According to DFT (r2SCAN), GdCo4B (space group P6/mmm) has a resistivity times mean free path along worst axis of 19.9 ×10⁻¹⁶ Ω m² and a spin polarisation of current of -38 %. According to DFT (r2SCAN), In4HfMg2 (space group Cmmm) has a states at Fermi level with spin-orbit coupling of 0.36 per eV per atom. According to r2SCAN+rVV10, C24H12N2S2 (space group P-1) has a theoretical least direct gap of 1.64 eV. According to DFT (r2SCAN), NiY4SeS2 (space group P2/m) has an elastic constant (C11) of 133 GPa, an elastic constant (C12) of 47.1 GPa, an elastic constant (C13) of 54.2 GPa, an elastic constant (C22) of 145 GPa, an elastic constant (C23) of 57.1 GPa and an elastic constant (C33) of 126 GPa. At the DFT (r2SCAN) level, Ca6Pt5Ag (space group Cmmm) shows a shear modulus of 31.2 GPa, a Young's modulus of 81.9 GPa, a Poisson ratio of 0.31, a density of 8.57 g/cm³, a hydrostatic bulk modulus of 72.0 GPa and a universal anisotropy index of 0.09. At the DFT (r2SCAN) level, Sn3Au4La2Ge (space group P-4m2) shows a states at the Fermi level per eV per atom of its element (La 5d) of 0.59, a states at the Fermi level per eV per atom of its element (La 4f) of 0.12, a states at the Fermi level per eV per atom of its element (Au 5d) of 0.094, a states at the Fermi level per eV per atom of its element (Sn 5s) of 0.039, a states at the Fermi level per eV per atom of its element (Sn 5p) of 0.34 and a states at the Fermi level per eV per atom of its element (Ge 4s) of 0.064. According to DFT (r2SCAN), Na3H2F (space group Immm) has a volume of 13.1 Å³/atom. At the PET-OMat-S (machine-learned potential) level, In3Ga3P2Sb4 (space group Cm) ((001) biaxial strain, ε = +3%) shows an energy relative to the unstrained cell of 15.40 meV/atom and a mean in-plane stress, positive in tension of 2.667 GPa.